Calculated properties

compound & space group & method & remark & result \\
\hline
triclinic Al$_{4}$Ni$_{3}$O$_{9}$ & P-1, triclinic & r2SCAN meta-GGA & - & cell volume V (64 atoms) 592.6 Å³ \\
tetragonal F$_{4}$Sn & I4/mmm, tetragonal & revPBE & it relaxed far from the starting structure & cell volume V (10 atoms) 210.0 Å³; volume per atom 21.00 Å³ \\
hexagonal As$_{2}$Au$_{3}$Ca$_{3}$Sn & P-62m, hexagonal & r2SCAN meta-GGA & - & cell volume V 197.4 Å³; number of atoms in the cell 9 \\
tetragonal GeLi$_{2}$S$_{4}$Sr & I-42m, tetragonal & HSE06 hybrid DFT & - & cell volume V (Z = 2) 336.2 Å³ \\